Computed values

Q: What does HSE06 give for rock salt LiH (remark: or more)?
A: The min[E_VB1(k) − E_VB2(k)] for the top two valence bands near the VBM (HSE06) is 3.00 eV.